DFT results

According to r2SCAN+U, GaFeBi₂O₆ (P1) has a volume of the unit cell (10 atoms) of 133.5 Å³.
According to RPBE, ScCsF₄ (I4̄m2) (remark: doubtful: it relaxed to a cell whose proportions differ from the given one's by over 8%) has a cell volume V of 300.6 Å³ and a number of atoms in the cell of 12.
At the r2SCAN level, MgCoGe (Pnma) shows a conventional cell volume of 175.3 Å³ and a number of atoms in the cell of 12.
According to PET-MAD-S 1.6 (machine-learned potential), Bi₂In₆SbTe₂Se (Cm) has a unit cell volume of 696.7 Å³ and a number of formula units Z of 2.
At the PBEsol level, Ag₂CuNi₉ (C2/m) (remark: doubtful: it relaxed to a cell whose proportions differ from the given one's by over 8%) shows a volume of the unit cell of 277.3 Å³, a number of formula units Z of 2 and a volume per atom of 11.55 Å³.
At the mBEEF level, GaNi₂Ag (P4/mmm) shows a volume of the unit cell of 50.81 Å³ and a number of atoms in the cell of 4.
At the r2SCAN level, CdBeSe₂ (I4̄2d) shows a volume of the conventional unit cell of 355.6 Å³ and a number of atoms in the cell of 16.
At the PET-MAD-S 1.6 (machine-learned potential) level, CdBaOPo (P6₃mc) shows a volume of the unit cell (Z = 2) of 232.3 Å³.
At the r2SCAN level, Li3LuAu2Ge2 (P-4m2) shows a unit cell volume of 130.6 Å³ and a number of atoms in the cell of 8.
At the rev-vdW-DF2 level, In₂Ge₂O₅ (P3̄m1) shows a conventional cell volume of 122.8 Å³ and a number of atoms in the cell of 9.
At the r2SCAN level, BeCdO₂ (Pna2₁) shows a unit cell volume (16 atoms) of 168.0 Å³ and a volume per atom of 10.50 Å³.
At the RPBE level, spinel tricobalt tetrasulfide shows a volume of the unit cell (56 atoms) of 845.0 Å³.
At the r2SCAN level, NaPd2PtSi2 (Imm2) shows a unit cell volume (24 atoms) of 392.2 Å³.
At the optPBE-vdW level, In₂Sc₂C (R3̄m) shows a unit cell volume (hexagonal axes) of 309.1 Å³ and a number of atoms in the cell of 15.
At the r2SCAN+rVV10 level, Ga₃KGe (I4mm) shows a unit cell volume of 213.1 Å³ and a number of atoms in the cell of 10.
According to r2SCAN, RhNiB (C2/m) has a cell volume V (12 atoms) of 119.4 Å³.
At the r2SCAN level, Hg₄Se₃Te (R3m) shows a conventional cell volume (hexagonal axes, 24 atoms) of 746.6 Å³ and a volume per atom of 31.11 Å³.
According to r2SCAN, KNiAs (P4/nmm) has a volume of the conventional unit cell (Z = 2) of 131.8 Å³.
According to MACE-MPA-0 (machine-learned potential), ScFeSi (I4/mmm) has a conventional cell volume of 186.6 Å³ and a number of atoms in the cell of 12.
At the PET-OMat-S (machine-learned potential) level, NiTi₂Si₂ (P4/mbm) shows a unit cell volume (Z = 2) of 139.7 Å³.
At the r2SCAN level, CoHgF₆ (Fm3̄m) shows a unit cell volume (Z = 4) of 556.5 Å³.
At the PET-OMat-S (machine-learned potential) level, Pb₃PdBa (I4mm) shows a unit cell volume of 310.2 Å³ and a number of atoms in the cell of 10.
According to HISS+SOC, Hg₄BeSe₅ (I4̄) has a unit-cell volume of 513.0 Å³ and a number of atoms in the cell of 20.
At the PET-MAD-S 1.6 (machine-learned potential) level, NaAg2AlF6 (Fm-3m) shows a cell volume V (40 atoms) of 490.8 Å³.